[r2SCAN, harmonic] orthorhombic rubidium copper vanadium sulfide RbCu2VS4 [Ama2, #40]: upper-to-lower edge frequency ratio of the lowest phonon band gap (r2SCAN, 1 if no gap) = 1.06, r2SCAN ZPE = 39.4 meV/atom, DFT (r2SCAN) vibrational entropy at T = 298 K = 257.6 J/(mol K)
[r2SCAN+rVV10, harmonic] NiAs-type MgTe [P63/mmc, #194]: upper-to-lower edge frequency ratio of the lowest phonon band gap (r2SCAN, 1 if no gap) = 1.14, r2SCAN ZPE = 26.1 meV/atom, DFT (r2SCAN) vibrational entropy at T = 298 K = 75.8 J/(mol K); vs lab value: MgTe (phase not stated): standard entropy = 74.5 J/(mol K) (298 K)
[r2SCAN, harmonic] cubic potassium barium niobium oxide K3BaNb4O12 [Im-3m, #229]: upper-to-lower edge frequency ratio of the lowest phonon band gap (r2SCAN, 1 if no gap) = 1, r2SCAN ZPE = 58.2 meV/atom, DFT (r2SCAN) vibrational entropy at T = 298 K = 418 J/(mol K)
[r2SCAN, harmonic] tetragonal Ba1 Ge2 La1 Pd4 Si2 [P4/mmm, #123]: upper-to-lower edge frequency ratio of the lowest phonon band gap (r2SCAN, 1 if no gap) = 1.15, r2SCAN ZPE = 26.2 meV/atom, DFT (r2SCAN) vibrational entropy at T = 298 K = 394 J/(mol K)
[r2SCAN, harmonic] B2 FeSi: upper-to-lower edge frequency ratio of the lowest phonon band gap (r2SCAN, 1 if no gap) = 1, r2SCAN ZPE = 58.2 meV/atom, DFT (r2SCAN) vibrational entropy at T = 298 K = 36.2 J/(mol K); vs lab value: FeSi (P213): standard entropy = 11 cal/(mol K) (298 K)
[r2SCAN, harmonic] orthorhombic lithium vanadium nitride LiV2N3 [Cmcm, #63]: upper-to-lower edge frequency ratio of the lowest phonon band gap (r2SCAN, 1 if no gap) = 1, r2SCAN ZPE = 75.6 meV/atom, DFT (r2SCAN) vibrational entropy at T = 298 K = 90.0 J/(mol K)
[r2SCAN, harmonic] monoclinic scandium selenide ScSe2 [C2/m, #12]: upper-to-lower edge frequency ratio of the lowest phonon band gap (r2SCAN, 1 if no gap) = 1, r2SCAN ZPE = 30.1 meV/atom, DFT (r2SCAN) vibrational entropy at T = 298 K = 102.3 J/(mol K)
[r2SCAN, harmonic] hexagonal potassium strontium manganese oxide KSr5Mn6O18 [P63/mcm, #193]: upper-to-lower edge frequency ratio of the lowest phonon band gap (r2SCAN, 1 if no gap) = 1.07, r2SCAN ZPE = 63.3 meV/atom, DFT (r2SCAN) vibrational entropy at T = 298 K = 609 J/(mol K)
[r2SCAN+rVV10, harmonic] cubic silver telluride AgTe2 [Pa-3, #205]: upper-to-lower edge frequency ratio of the lowest phonon band gap (r2SCAN, 1 if no gap) = 1.43, r2SCAN ZPE = 16.4 meV/atom, DFT (r2SCAN) vibrational entropy at T = 298 K = 148.8 J/(mol K)
[r2SCAN, harmonic] tetragonal K2 Si1 Te4 Zn1 [I-42m, #121]: upper-to-lower edge frequency ratio of the lowest phonon band gap (r2SCAN, 1 if no gap) = 1.13, r2SCAN ZPE = 23.5 meV/atom, DFT (r2SCAN) vibrational entropy at T = 298 K = 344.8 J/(mol K)
[r2SCAN, harmonic] tetragonal Al4 Ir1 Ni8 Pt1 Ti2 [P4/mmm, #123]: upper-to-lower edge frequency ratio of the lowest phonon band gap (r2SCAN, 1 if no gap) = 1, r2SCAN ZPE = 40.3 meV/atom, DFT (r2SCAN) vibrational entropy at T = 298 K = 437 J/(mol K)
[r2SCAN+rVV10, harmonic] rhombohedral Sb1 Sc1 Se3 [R3m, #160]: upper-to-lower edge frequency ratio of the lowest phonon band gap (r2SCAN, 1 if no gap) = 1, r2SCAN ZPE = 25.8 meV/atom, DFT (r2SCAN) vibrational entropy at T = 298 K = 191.0 J/(mol K)